First-principles data

Fe6ZrSi3Ge3 (P3m1, trigonal) by MACE-MPA-0 (machine-learned potential) (remark: not the ground state) -> volume of the conventional unit cell (Z = 1) 169.7 Å³
Al2Ti3O (P4_132, cubic) by r2SCAN -> volume of the conventional unit cell (24 atoms) 326.4 Å³
Ni5Zn2Si (I4/mmm) by r2SCAN -> volume of the conventional unit cell (16 atoms) 176.3 Å³
Be2Ge2PAs3 (C2, monoclinic) by MACE-MPA-0+D3(BJ) (machine-learned potential) -> volume of the conventional unit cell 302.2 Å³, number of formula units Z 2
Hf2Ge (I4/mcm, tetragonal) by PBEsol -> volume of the conventional unit cell 224.8 Å³, number of formula units Z 4
ordered In0.25Ga0.25Al0.5P0.25As0.75 (Amm2, orthorhombic) by GFN1-xTB (tight binding) -> volume of the conventional unit cell 367.4 Å³, number of atoms in the cell 16, volume per atom 22.96 Å³
ReSSe (P3m1, trigonal) by PBE+D3(BJ) -> volume of the conventional unit cell 213.3 Å³, number of atoms in the cell 12
lithium cesium tungstate (I-4, tetragonal) by HSE06 -> volume of the conventional unit cell 293.6 Å³, number of atoms in the cell 14
Au3Ag2K (Cmmm, orthorhombic) by LDA -> volume of the conventional unit cell (Z = 2) 240.7 Å³
Ti2LaO6 (I-42m, tetragonal) by PBEsol -> volume of the conventional unit cell 227.6 Å³, number of atoms in the cell 18
Cu4Nb (I4/m, tetragonal) by PBEsol -> volume of the conventional unit cell 126.5 Å³, number of atoms in the cell 10, volume per atom 12.65 Å³
Mo3Nb2Ta (Amm2, orthorhombic) by PET-MAD-S 1.6 (machine-learned potential) -> volume of the conventional unit cell 202.1 Å³, number of formula units Z 2